Simulation summary

formula, space group, functional, result
CoAg₂Cu, "P6̄m2, hexagonal", PBEsol, unit cell volume (Z = 1) 55.82 Å³
Pd₃Cd, "Pmm2, orthorhombic", HSEsol+SOC, unit cell volume (Z = 1) 61.67 Å³
TiRuPtCu, "Pmmm, orthorhombic", MACE-MPA-0 (machine-learned potential), unit cell volume (Z = 1) 56.19 Å³
Sn₂MoTe₅, "P3̄m1, trigonal", r2SCAN+rVV10, unit cell volume 242.3 Å³; number of formula units Z 1
MAX-phase Sc₂GaC, -, SevenNet-0 (machine-learned potential), unit cell volume (8 atoms) 139.5 Å³
Ru₂PdNiSiGe₃, "Cm, monoclinic", PBEsol, unit cell volume 453.6 Å³; number of formula units Z 4
NaO₄Cl, "I4̄2m, tetragonal", r2SCAN, unit cell volume (Z = 2) 154.0 Å³
Cs3Ti2Br9, P63/mmc, r2SCAN+U+rVV10, unit cell volume (28 atoms) 928.5 Å³; volume per atom 33.16 Å³